Simulation summary

With DFT-PBEsol, we obtain for DyNi2Si2 in I4/mmm a volume of the conventional unit cell of 145.0 Å³ and a number of formula units Z of 2.
With DFT-r2SCAN, we obtain for SnTi2B2 in #187 a volume of the conventional unit cell of 63.95 Å³, a number of atoms in the cell of 5 and a volume per atom of 12.79 Å³.
Calculations on Ti3SnH in Pm-3m with DFT-r2SCAN yield a volume of the conventional unit cell (5 atoms) of 72.35 Å³ and a volume per atom of 14.47 Å³.
Calculations on half-Heusler SnPtTi in #216 with AM05 yield a volume of the conventional unit cell (Z = 4) of 234.4 Å³.
Calculations on Ti4WC5 in #166 with LAK yield a volume of the conventional unit cell (hexagonal axes) of 311.3 Å³, a number of atoms in the cell of 30 and a volume per atom of 10.38 Å³.
Calculations on K2CdSiS4 in C2 with DFT-PBEsol (remark: doubtful: it relaxed to a cell whose proportions differ from the given one's by over 8%) yield a volume of the conventional unit cell of 411.0 Å³ and a number of atoms in the cell of 16.
Calculations on K3MnS4 in I-43m with DFT-r2SCAN yield a volume of the conventional unit cell of 441.8 Å³ and a number of atoms in the cell of 16.
With rVV10, we obtain for Pt3STe3Se2 in #146 a volume of the conventional unit cell (hexagonal axes) of 632.3 Å³, a number of formula units Z of 3 and a volume per atom of 23.42 Å³.